Calculated properties

PET-MAD-S 1.6 (machine-learned potential) run on orthorhombic NiGe finished: unit cell volume (Z = 4) = 106.4 Å³
r²SCAN run on Fe2OCl4 [P-1] finished: unit cell volume (Z = 1) = 181.3 Å³, volume per atom = 25.90 Å³
PBE run on Pt3Cd3In2 [Pmm2] finished: unit cell volume (8 atoms) = 151.6 Å³, volume per atom = 18.95 Å³
r²SCAN run on CuAu6 [R-3m] finished: unit cell volume (hexagonal axes) = 354.3 Å³, number of formula units Z = 3
r²SCAN run on Ca2YGa3 [P4/mmm] finished: unit cell volume (6 atoms) = 142.5 Å³, volume per atom = 23.75 Å³
rVV10 run on NbS2 [R-3m] finished: unit cell volume (hexagonal axes, 9 atoms) = 183.5 Å³
BLYP run on α-CsSnI3 [Pm-3m] finished: unit cell volume = 272.3 Å³, number of atoms in the cell = 5, volume per atom = 54.46 Å³
rev-vdW-DF2 run on Mn2AsCl [P4mm] (remark: not the ground state) finished: unit cell volume (4 atoms) = 70.22 Å³
r²SCAN run on Mn2Au3Si [P21/m] finished: unit cell volume = 432.0 Å³, number of formula units Z = 4
PBEsol run on Sc5CuS8 [F-43m] finished: unit cell volume = 1146 Å³, number of formula units Z = 4
r2SCAN+rVV10 run on ThMnAl [Imma] finished: unit cell volume = 248.0 Å³, number of atoms in the cell = 12, volume per atom = 20.67 Å³
MACE-MPA-0 (machine-learned potential) run on PtPdGeSi [Pmn21] finished: unit cell volume = 126.3 Å³, number of formula units Z = 2
HSE06 run on Sc2Pd2Sn [P4/mbm] finished: unit cell volume (Z = 2) = 189.7 Å³
PBEsol+D3 run on K2Li4BiAs [Pmm2] finished: unit cell volume = 197.6 Å³, number of atoms in the cell = 8
GFN1-xTB (tight binding) run on AlGa5P2As4 [C2/m] finished: unit cell volume = 449.4 Å³, number of formula units Z = 2
PBEsol run on BaPd2CTe [P4mm] finished: unit cell volume = 103.0 Å³, number of formula units Z = 1, volume per atom = 20.60 Å³